Calculated properties

Compound  Space group  Case  Functional  Remark  Result
SrLaPt2Ga2  P-3m1, No. 164  -  r2SCAN  -  B0 76 GPa
ScTaO4  P21/c  at 300 K  r2SCAN  -  lattice thermal conductivity (kL) 9.1 W/m-K; isotope-pure lattice thermal conductivity (LTC) 9.2 W/m-K; κL at 100 nm grain size 6.7 W/m-K; phonon thermal diffusivity 3.5 mm²/s; CV 2.64 MJ/(m³ K); heat-capacity-weighted anharmonic linewidth-to-frequency ratio in percent 2.3
PbSc2Te4  P2/m, No. 10  -  HSE06  -  a-axis lattice thermal conductivity at 300 K (BTE, HSE06) 1.29 W/m-K; lattice thermal conductivity along the b axis at 300 K from the Boltzmann transport equation with HSE06 1.62 W/m-K; κL,c (300 K, BTE, HSE06) 0.99 W/m-K; κ-weighted median phonon MFP (HSE06, BTE, 300 K) 11.0 nm; directionally averaged lattice thermal conductivity κL of the isotopically pure crystal at 300 K from the HSE06 phonon BTE 1.27 W/m-K; relative contribution of four-phonon processes to the scattering of heat-carrying modes at 300 K, from the Boltzmann transport equation with HSE06 13.0 %
CsAgCuF5  C2/c, No. 15  -  r²SCAN+U+rVV10  -  calculated VBM–CBM gap 1.13 eV
BaMgO2  P4/nmm  K on Ba's site  r²SCAN with HSE06 band edges  further charges may be stable  unpaired-spin count for q = 0 1; unpaired-spin count for q = -1 0.00
MgZnO2  I-42d  at 300 K  r2SCAN  -  lattice thermal conductivity (kL) 30 W/m-K; isotope-pure lattice thermal conductivity (LTC) 31 W/m-K; κL at 100 nm grain size 14 W/m-K; phonon thermal diffusivity 11 mm²/s; CV 2.67 MJ/(m³ K); heat-capacity-weighted anharmonic linewidth-to-frequency ratio in percent 0.83
Ca3TeSe2  Immm  -  r²SCAN+rVV10  -  VB1–VB2 splitting 0.13 eV
CaLaGa3S7  P2_1, No. 4  substitutional N on the S site, at (0.3, 0.62, 0.73), Wyckoff 2a  HSE06  further charges may be stable  E(1+/0) - E_VBM 0.33 eV; E_CBM - E(1+/0) 3.00 eV; E(0/1-) - E_VBM 0.44 eV; E_CBM - E(0/1-) 2.89 eV
Cd4HgZn2S7  Cm, No. 8  substitutional Sb on the S site (site 3 of 7), on 1 of 21 sublattice sites  PBEsol  -  total spin moment per cell 1 μB; largest single-site spin moment (m_max) 0.226 μB
Cd2SbAt  I-42d, No. 122  -  r²SCAN shifted to the HSE06 gap + spin-orbit coupling  -  calculated onset–gap separation (E_onset − E_gap) 0.20 eV; direct-transition absorption onset at α = 10 × 10⁴ cm⁻¹ 2.11 eV; absorption coefficient at 589 nm from direct transitions 9.8 per μm; ideal solar cell efficiency η (thickness L = 0.5 μm, direct absorption) 16.7 %
NiAuIn  Imma, No. 74  -  r2SCAN  -  B0 114 GPa
ordered Bi2Se2.5S0.5  C2/m, No. 12  -  HSE06  -  calculated minimum vertical gap between the valence and conduction bands 0.76 eV